First-principles data

According to r2SCAN meta-GGA, Zr2CrSi2 (C2/m) has a stiffness coefficient c11 of 229 GPa, a stiffness coefficient c12 of 100 GPa, a stiffness coefficient c13 of 69.7 GPa, a stiffness coefficient c22 of 228 GPa, a stiffness coefficient c23 of 87.0 GPa and a stiffness coefficient c33 of 278 GPa.
According to r2SCAN meta-GGA, Sr4Pd2Al3 (C2/m, #12) has a stiffness coefficient c11 of 45.1 GPa, a stiffness coefficient c12 of 29.9 GPa, a stiffness coefficient c13 of 21.2 GPa, a stiffness coefficient c22 of 66.9 GPa, a stiffness coefficient c23 of 24.7 GPa and a stiffness coefficient c33 of 52.2 GPa.
According to r2SCAN meta-GGA, MnRhIr2 (P4/mmm, #123) has a stiffness coefficient c11 of 413 GPa, a stiffness coefficient c12 of 199 GPa, a stiffness coefficient c13 of 196 GPa, a stiffness coefficient c33 of 375 GPa, a stiffness coefficient c44 of 191 GPa and a stiffness coefficient c66 of 182 GPa.
At the r2SCAN meta-GGA level, Pb2(SeO4)F2 (C2/c, #15) shows a stiffness coefficient c44 of 26.1 GPa, a stiffness coefficient c55 of 17.1 GPa, a stiffness coefficient c66 of 22.2 GPa, a stiffness coefficient c15 of -13.8 GPa, a stiffness coefficient c25 of 3.2 GPa and a stiffness coefficient c35 of 2.0 GPa.
At the r2SCAN meta-GGA level, Rh3Ir (I4/mmm) shows a stiffness coefficient c11 of 493 GPa, a stiffness coefficient c12 of 214 GPa, a stiffness coefficient c13 of 217 GPa, a stiffness coefficient c33 of 491 GPa, a stiffness coefficient c44 of 221 GPa and a stiffness coefficient c66 of 219 GPa.
According to r2SCAN meta-GGA, Ru2AuZn9 (P4/mmm, #123) has a stiffness coefficient c11 of 175 GPa, a stiffness coefficient c12 of 135 GPa, a stiffness coefficient c13 of 110 GPa, a stiffness coefficient c33 of 188 GPa, a stiffness coefficient c44 of 59.8 GPa and a stiffness coefficient c66 of 85.1 GPa.
At the r2SCAN meta-GGA level, ZrZn2Sb (I-4m2, #119) shows a stiffness coefficient c11 of 158 GPa, a stiffness coefficient c12 of 90.3 GPa, a stiffness coefficient c13 of 53.9 GPa, a stiffness coefficient c33 of 194 GPa, a stiffness coefficient c44 of 69.6 GPa and a stiffness coefficient c66 of 98.5 GPa.
At the r2SCAN meta-GGA level, SrZnAsF (P4/nmm, #129) shows a stiffness coefficient c11 of 135 GPa, a stiffness coefficient c12 of 22.7 GPa, a stiffness coefficient c13 of 37.7 GPa, a stiffness coefficient c33 of 83.8 GPa, a stiffness coefficient c44 of 34.6 GPa and a stiffness coefficient c66 of 24.5 GPa.
At the r²SCAN+rVV10 level, C14H20CoCuN4O12 (P-1, #2) shows a stiffness coefficient c45 of -0.9 GPa, a stiffness coefficient c46 of 2.7 GPa and a stiffness coefficient c56 of -0.3 GPa.
At the r2SCAN meta-GGA level, Ba2CaF6 (Immm, #71) shows a stiffness coefficient c44 of 27.7 GPa, a stiffness coefficient c55 of 28.4 GPa and a stiffness coefficient c66 of 14.5 GPa.
According to r2SCAN meta-GGA, Ca8Pd2Sn (C2/m, #12) has a stiffness coefficient c11 of 54.8 GPa, a stiffness coefficient c12 of 19.7 GPa, a stiffness coefficient c13 of 21.2 GPa, a stiffness coefficient c22 of 66.6 GPa, a stiffness coefficient c23 of 15.5 GPa and a stiffness coefficient c33 of 46.9 GPa.
At the r2SCAN meta-GGA level, LaAg3In2 (Cmmm, #65) shows a stiffness coefficient c44 of 35.9 GPa, a stiffness coefficient c55 of 30.1 GPa and a stiffness coefficient c66 of 31.2 GPa.
At the r2SCAN meta-GGA level, NaPr2RuO6 (P2_1/c, #14) shows a stiffness coefficient c44 of 73.9 GPa, a stiffness coefficient c55 of 57.5 GPa, a stiffness coefficient c66 of 67.1 GPa, a stiffness coefficient c15 of -2.7 GPa, a stiffness coefficient c25 of -11.0 GPa and a stiffness coefficient c35 of 12.7 GPa.
According to r2SCAN meta-GGA, Ag3AuIn3O8 (P-1, #2) has a stiffness coefficient c44 of 5.7 GPa, a stiffness coefficient c55 of 7.1 GPa, a stiffness coefficient c66 of 50.1 GPa, a stiffness coefficient c14 of 1.6 GPa, a stiffness coefficient c15 of -6.5 GPa and a stiffness coefficient c16 of -0.3 GPa.
According to r2SCAN meta-GGA, TiGa2Al (I-4m2, #119) has a stiffness coefficient c11 of 212 GPa, a stiffness coefficient c12 of 100 GPa, a stiffness coefficient c13 of 47.0 GPa, a stiffness coefficient c33 of 227 GPa, a stiffness coefficient c44 of 90.4 GPa and a stiffness coefficient c66 of 132 GPa.
At the r2SCAN meta-GGA level, ZrPdGa5 (P4/mmm, #123) shows a stiffness coefficient c11 of 165 GPa, a stiffness coefficient c12 of 57.5 GPa, a stiffness coefficient c13 of 84.0 GPa, a stiffness coefficient c33 of 176 GPa, a stiffness coefficient c44 of 34.0 GPa and a stiffness coefficient c66 of 27.9 GPa.
At the r2SCAN meta-GGA level, Ba4PdAu3 (Pmm2, #25) shows a stiffness coefficient c11 of 52.6 GPa, a stiffness coefficient c12 of 29.0 GPa, a stiffness coefficient c13 of 21.4 GPa, a stiffness coefficient c22 of 48.8 GPa, a stiffness coefficient c23 of 26.4 GPa and a stiffness coefficient c33 of 46.7 GPa.
At the r2SCAN meta-GGA level, BiMnIn2S6 (P-1, #2) shows a stiffness coefficient c24 of 0.7 GPa, a stiffness coefficient c25 of 4.0 GPa, a stiffness coefficient c26 of -7.7 GPa, a stiffness coefficient c34 of -3.5 GPa, a stiffness coefficient c35 of -3.1 GPa and a stiffness coefficient c36 of 4.9 GPa.
According to r²SCAN+U, SrV6O11 (Cc) has a stiffness coefficient c44 of 85.7 GPa, a stiffness coefficient c55 of 97.2 GPa, a stiffness coefficient c66 of 64.8 GPa, a stiffness coefficient c15 of -3.5 GPa, a stiffness coefficient c25 of -3.3 GPa and a stiffness coefficient c35 of 1.1 GPa.
According to r2SCAN meta-GGA, HgP2 (P2_1/c, #14) has a stiffness coefficient c11 of 102 GPa, a stiffness coefficient c12 of 52.4 GPa, a stiffness coefficient c13 of 44.9 GPa, a stiffness coefficient c22 of 101 GPa, a stiffness coefficient c23 of 25.4 GPa and a stiffness coefficient c33 of 104 GPa.
At the r2SCAN meta-GGA level, Sc6As5P (C2/m, #12) shows a stiffness coefficient c44 of 73.9 GPa, a stiffness coefficient c55 of 73.5 GPa, a stiffness coefficient c66 of 61.8 GPa, a stiffness coefficient c15 of -16.6 GPa, a stiffness coefficient c25 of 16.8 GPa and a stiffness coefficient c35 of 0.1 GPa.
At the r2SCAN meta-GGA level, Sc2Pt9Sb (P4/mmm, #123) shows a stiffness coefficient c11 of 299 GPa, a stiffness coefficient c12 of 180 GPa, a stiffness coefficient c13 of 173 GPa, a stiffness coefficient c33 of 289 GPa, a stiffness coefficient c44 of 81.7 GPa and a stiffness coefficient c66 of 102 GPa.
According to r2SCAN meta-GGA, La3Fe2C6 (P21/m) has a stiffness coefficient c11 of 184 GPa, a stiffness coefficient c12 of 44.5 GPa, a stiffness coefficient c13 of 79.4 GPa, a stiffness coefficient c22 of 219 GPa, a stiffness coefficient c23 of 33.3 GPa and a stiffness coefficient c33 of 111 GPa.
At the r2SCAN meta-GGA level, PtZnAl2 (Cmcm, #63) shows a stiffness coefficient c44 of 53.4 GPa, a stiffness coefficient c55 of 77.9 GPa and a stiffness coefficient c66 of 70.7 GPa.